Computed values

Calculations on the (001) face of Cs₃Be₂AsS₂ (C2/m, monoclinic) with r²SCAN+rVV10 yield a semilocal ionisation potential IP = E_vac − E_V of 1.67 eV and a surface semi-local DFT electron affinity (EA) of -0.47 eV.